Calculated properties

r2SCAN gives MgInGaS$_{4}$ in I$\bar{4}$, no. 82 a rms displacement at 298 K (Mg, c) of 0.124 Å, a rms displacement at 298 K (Mg, perpendicular to c) of 0.110 Å, a rms displacement at 298 K (In, c) of 0.098 Å, a rms displacement at 298 K (In, perpendicular to c) of 0.115 Å, a rms displacement at 298 K (Ga, c) of 0.102 Å and a rms displacement at 298 K (Ga, perpendicular to c) of 0.100 Å.